VSe5 [P-1]; r²SCAN+rVV10; volume of the unit cell (Z = 2): 279.8 Å³
HgMg2SSe2 [P3m1]; r²SCAN+D3(BJ)+SOC; unit-cell volume (Z = 1): 153.5 Å³